First-principles data

With r2SCAN+rVV10 with HSE06 band edges, we obtain for Pnma CaSnO3(001) on P31c Si3N4(10-10) a VBM of CaSnO3 relative to Si3N4 of -2.51 eV and a CBM of CaSnO3 relative to Si3N4 of -4.44 eV.
With r2SCAN+rVV10 with HSE06 band edges, we obtain for P4_12_12 TeO2(100) covered by Pnma GeSe(100) a VBM of GeSe relative to TeO2 of 2.35 eV and a CBM of GeSe relative to TeO2 of -0.439 eV.
With r2SCAN+rVV10 with HSE06 band edges, we obtain for I-42d MgGeP2(110) covered by R-3m RbHoO2(10-11) (remark: 4f levels left out) a VBM of RbHoO2 relative to MgGeP2 of -2.57 eV and a CBM of RbHoO2 relative to MgGeP2 of 0.411 eV.
With r2SCAN+rVV10 with HSE06 band edges, we obtain for Fm-3m SrF2(110) covered by Pm-3m KMgF3(110), lattice match 2 a VBM of KMgF3 relative to SrF2 of -0.202 eV and a CBM of KMgF3 relative to SrF2 of 0.525 eV.
With r2SCAN+rVV10 with HSE06 band edges, we obtain for R-3 NaBiO3(0001) covered by P3_121 GaPO4(0001) a VBM of GaPO4 relative to NaBiO3 of 0.55 eV and a CBM of GaPO4 relative to NaBiO3 of 4.62 eV.
Calculations on Cmcm Ta3N5(110) covered by P-3m1 Rb2PtC2(10-10) with r2SCAN+rVV10 with HSE06 band edges yield a VBM of Rb2PtC2 relative to Ta3N5 of 1.29 eV and a CBM of Rb2PtC2 relative to Ta3N5 of 0.546 eV.
Calculations on P4_32_12 SiO2(001) covered by P-4m2 Si3Ge(110) [diamond structure (100)] with r2SCAN+rVV10 with HSE06 band edges yield a VBM of Si3Ge relative to SiO2 of 4.08 eV and a CBM of Si3Ge relative to SiO2 of -2.69 eV.
Calculations on P4/nmm BaHI(001) covered by P-3m1 MgAl2C2(10-11) with r2SCAN+rVV10 with HSE06 band edges yield a VBM of MgAl2C2 relative to BaHI of 2.14 eV and a CBM of MgAl2C2 relative to BaHI of 1.17 eV.